Calculated properties

According to r2SCAN meta-GGA, LaPtCu [No. 194] has a mean net atomic charge of La from Bader analysis of 1.62 e, a mean net atomic charge of Pt from Bader analysis of -1.39 e and a mean net atomic charge of Cu from Bader analysis of -0.23 e.

According to r2SCAN meta-GGA, BaSr3Cu [No. 221] has a mean net atomic charge of Ba from Bader analysis of 0.37 e, a mean net atomic charge of Sr from Bader analysis of 0.66 e and a mean net atomic charge of Cu from Bader analysis of -2.35 e.

According to r2SCAN meta-GGA, Hg3(PO4)Cl [No. 198] has a mean net atomic charge of Hg from Bader analysis of 0.83 e, a mean net atomic charge of P from Bader analysis of 3.84 e, a mean net atomic charge of O from Bader analysis of -1.44 e and a mean net atomic charge of Cl from Bader analysis of -0.57 e.

At the r2SCAN meta-GGA level, WC-type MoN shows a mean net atomic charge of Mo from Bader analysis of 1.40 e and a mean net atomic charge of N from Bader analysis of -1.40 e.

According to r2SCAN meta-GGA, orthorhombic SrHfO3 [No. 62] has a mean net atomic charge of Sr from Bader analysis of 1.62 e, a mean net atomic charge of Hf from Bader analysis of 2.68 e and a mean net atomic charge of O from Bader analysis of -1.43 e.

At the r2SCAN meta-GGA level, Mg3Pd2Ga7 [No. 166] shows a mean net atomic charge of Mg from Bader analysis of 1.57 e, a mean net atomic charge of Pd from Bader analysis of -0.91 e and a mean net atomic charge of Ga from Bader analysis of -0.41 e.

According to r2SCAN meta-GGA, Ba3PdAu3 [No. 44] has a mean net atomic charge of Ba from Bader analysis of 1.26 e, a mean net atomic charge of Pd from Bader analysis of -0.75 e and a mean net atomic charge of Au from Bader analysis of -1.01 e.

At the r2SCAN meta-GGA level, IrPtZnAl [P4mm] shows a mean net atomic charge of Ir from Bader analysis of -1.55 e, a mean net atomic charge of Pt from Bader analysis of -1.35 e, a mean net atomic charge of Zn from Bader analysis of 0.63 e and a mean net atomic charge of Al from Bader analysis of 2.27 e.

At the r²SCAN+rVV10 level, Ba3InSe4Cl [I4/mcm] shows a mean net atomic charge of Ba from Bader analysis of 1.49 e, a mean net atomic charge of In from Bader analysis of 1.14 e, a mean net atomic charge of Se from Bader analysis of -1.19 e and a mean net atomic charge of Cl from Bader analysis of -0.84 e.

According to r²SCAN+rVV10, C12H16N3O2 [No. 15] has a mean net atomic charge of C from Bader analysis of 0.21 e, a mean net atomic charge of H from Bader analysis of 0.05 e, a mean net atomic charge of O from Bader analysis of -0.55 e and a mean net atomic charge of N from Bader analysis of -0.76 e.

At the r2SCAN meta-GGA level, InCr5Se8 [C2/m] shows a mean net atomic charge of In from Bader analysis of 0.71 e, a mean net atomic charge of Cr from Bader analysis of 1.25 e and a mean net atomic charge of Se from Bader analysis of -0.87 e.

According to r²SCAN+rVV10, Cs2RuBr6 [No. 225] has a mean net atomic charge of Cs from Bader analysis of 0.85 e, a mean net atomic charge of Ru from Bader analysis of 1.12 e and a mean net atomic charge of Br from Bader analysis of -0.47 e.

At the r²SCAN+U level, CsAcMo2O7 [P4/mmm] shows a mean net atomic charge of Cs from Bader analysis of 0.91 e, a mean net atomic charge of Ac from Bader analysis of 2.30 e, a mean net atomic charge of Mo from Bader analysis of 2.63 e and a mean net atomic charge of O from Bader analysis of -1.21 e.

At the r2SCAN meta-GGA level, Ni3Cu [No. 65] shows a mean net atomic charge of Ni from Bader analysis of -0.01 e and a mean net atomic charge of Cu from Bader analysis of 0.03 e.

According to r2SCAN meta-GGA, Ba5Ga2Al3Sn [No. 187] has a mean net atomic charge of Ba from Bader analysis of 1.09 e, a mean net atomic charge of Ga from Bader analysis of -1.53 e, a mean net atomic charge of Al from Bader analysis of -0.08 e and a mean net atomic charge of Sn from Bader analysis of -2.14 e.

According to r²SCAN+rVV10, CdI2-type IrTe2 has a mean net atomic charge of Ir from Bader analysis of -0.42 e and a mean net atomic charge of Te from Bader analysis of 0.21 e.

At the r2SCAN meta-GGA level, ScPtB4 [No. 55] shows a mean net atomic charge of Sc from Bader analysis of 1.71 e, a mean net atomic charge of Pt from Bader analysis of -0.54 e and a mean net atomic charge of B from Bader analysis of -0.29 e.

According to r2SCAN meta-GGA, MgNbB4 [No. 71] has a mean net atomic charge of Mg from Bader analysis of 1.68 e, a mean net atomic charge of Nb from Bader analysis of 1.42 e and a mean net atomic charge of B from Bader analysis of -0.78 e.

According to r2SCAN meta-GGA, KOs2O6 [Fd-3m] has a mean net atomic charge of K from Bader analysis of 0.92 e, a mean net atomic charge of Os from Bader analysis of 2.52 e and a mean net atomic charge of O from Bader analysis of -0.99 e.

According to r2SCAN meta-GGA, Y2ScHfN4 [No. 10] has a mean net atomic charge of Y from Bader analysis of 1.86 e, a mean net atomic charge of Sc from Bader analysis of 1.85 e, a mean net atomic charge of Hf from Bader analysis of 2.26 e and a mean net atomic charge of N from Bader analysis of -1.96 e.

At the r²SCAN+rVV10 level, UHfSe4 [No. 12] shows a mean net atomic charge of U from Bader analysis of 1.94 e, a mean net atomic charge of Hf from Bader analysis of 2.08 e and a mean net atomic charge of Se from Bader analysis of -1.00 e.

At the r2SCAN meta-GGA level, Ca2RhGa2 [C2/m] shows a mean net atomic charge of Ca from Bader analysis of 1.34 e, a mean net atomic charge of Rh from Bader analysis of -1.27 e and a mean net atomic charge of Ga from Bader analysis of -0.70 e.

According to r²SCAN+rVV10, FrYbI3 [No. 63] has a mean net atomic charge of Fr from Bader analysis of 0.82 e, a mean net atomic charge of Yb from Bader analysis of 1.49 e and a mean net atomic charge of I from Bader analysis of -0.77 e.

At the r2SCAN meta-GGA level, Lu2Ni3B6 [No. 65] shows a mean net atomic charge of Lu from Bader analysis of 1.79 e, a mean net atomic charge of Ni from Bader analysis of -0.15 e and a mean net atomic charge of B from Bader analysis of -0.52 e.

At the r²SCAN+U level, WSb3(PO4)6 [No. 146] shows a mean net atomic charge of W from Bader analysis of 3.34 e, a mean net atomic charge of Sb from Bader analysis of 2.74 e, a mean net atomic charge of P from Bader analysis of 3.89 e and a mean net atomic charge of O from Bader analysis of -1.45 e.

According to r2SCAN meta-GGA, Cu14AuGe [No. 38] has a mean net atomic charge of Cu from Bader analysis of 0.04 e, a mean net atomic charge of Au from Bader analysis of -0.62 e and a mean net atomic charge of Ge from Bader analysis of 0.10 e.

According to r2SCAN meta-GGA, Zr4W2C3P3 [No. 15] has a mean net atomic charge of Zr from Bader analysis of 1.81 e, a mean net atomic charge of W from Bader analysis of 1.25 e, a mean net atomic charge of C from Bader analysis of -1.91 e and a mean net atomic charge of P from Bader analysis of -1.34 e.

At the r2SCAN meta-GGA level, AgGaAl4 [No. 13] shows a mean net atomic charge of Ag from Bader analysis of -1.04 e, a mean net atomic charge of Ga from Bader analysis of -0.78 e and a mean net atomic charge of Al from Bader analysis of 0.45 e.

According to r²SCAN+rVV10, La6AgTe5 [No. 12] has a mean net atomic charge of Ag from Bader analysis of -1.71 e, a mean net atomic charge of La from Bader analysis of 1.49 e and a mean net atomic charge of Te from Bader analysis of -1.45 e.

At the r2SCAN meta-GGA level, Y2RhAu3Al4 [No. 115] shows a mean net atomic charge of Y from Bader analysis of 1.78 e, a mean net atomic charge of Rh from Bader analysis of -1.79 e, a mean net atomic charge of Au from Bader analysis of -2.85 e and a mean net atomic charge of Al from Bader analysis of 1.69 e.

At the r2SCAN meta-GGA level, Nb4InSnC2 [No. 187] shows a mean net atomic charge of Nb from Bader analysis of 1.25 e, a mean net atomic charge of In from Bader analysis of -0.55 e, a mean net atomic charge of Sn from Bader analysis of -0.66 e and a mean net atomic charge of C from Bader analysis of -1.89 e.

According to r2SCAN meta-GGA, K3NaMo2O8 [P-3m1] has a mean net atomic charge of K from Bader analysis of 0.88 e, a mean net atomic charge of Na from Bader analysis of 0.89 e, a mean net atomic charge of Mo from Bader analysis of 2.66 e and a mean net atomic charge of O from Bader analysis of -1.10 e.